CsTlZn₂Cl₆ (space group C2/c) | r2SCAN+rVV10 | unit-cell volume: 1248 Å³ | number of formula units Z: 4
RhMo7Se16 (space group P1) | r2SCAN+rVV10 | cell volume V (Z = 1): 498.2 Å³
Cs₃SrPb₂F₉ (space group P3̄m1) | r²SCAN | unit cell volume (Z = 1): 334.2 Å³
Hg2Ni3O8 (space group C2/m) | r2SCAN+U | cell volume V: 289.4 Å³ | number of formula units Z: 2